Calculated properties

[r²SCAN] tetragonal BaScSn (P4/nmm, No. 129): unit cell volume = 205.4 Å³, number of formula units Z = 2
[MS-PBEl] orthorhombic K3BrI2 (Imm2, No. 44): unit cell volume = 748.7 Å³, number of atoms in the cell = 12, volume per atom = 62.40 Å³
[r²SCAN] orthorhombic Ag2NbSbO6 (Imma, No. 74): unit cell volume (40 atoms) = 556.8 Å³
[r²SCAN] La4SbSe2S (Imma): unit cell volume = 943.7 Å³, number of formula units Z = 4
[PET-OMat-S (machine-learned potential)] rhombohedral PbGe3Te4 (R3m, No. 160): unit cell volume (hexagonal axes, Z = 3) = 749.0 Å³
[r²SCAN] tetragonal HfPt2ZnSb2 (I-42d, No. 122): unit cell volume (Z = 4) = 499.2 Å³
[MACE-MPA-0 (machine-learned potential)] orthorhombic Ni2PtSi (Pmma, No. 51) (remark: doubtful: the cell's symmetry or starting geometry may have kept it from a lower structure): unit cell volume (8 atoms) = 98.14 Å³
[r²SCAN] tetragonal Ca2AlSi2 (P4/mbm, No. 127): unit cell volume = 215.0 Å³, number of formula units Z = 2, volume per atom = 21.50 Å³
[PET-OMAD-S (machine-learned potential)] cubic perovskite CsPbF3: unit cell volume = 111.6 Å³, number of formula units Z = 1
[r²SCAN] In3Al2As4Sb (Imm2): unit cell volume = 546.9 Å³, number of formula units Z = 2
[r²SCAN] orthorhombic Au2O3 (Fdd2, No. 43) (remark: doubtful: two programs disagree under PBEsol): unit cell volume (Z = 8) = 531.3 Å³, volume per atom = 13.28 Å³
[r²SCAN] tetragonal AgAlSe2 (P-4m2, No. 115): unit cell volume (4 atoms) = 98.16 Å³
[SevenNet-0 (machine-learned potential)] orthorhombic Cs3H2F (Cmmm, No. 65): unit cell volume = 768.0 Å³, number of atoms in the cell = 24
[rev-vdW-DF2] orthorhombic NbW3Te8 (Pmm2, No. 25): unit cell volume (12 atoms) = 308.1 Å³, volume per atom = 25.68 Å³
[LDA] Sc3InAlN5 (I4mm): unit cell volume (20 atoms) = 214.3 Å³
[GGA-PBE] orthorhombic K2Au2TeSe (Pmmn, No. 59): unit cell volume = 368.5 Å³, number of formula units Z = 2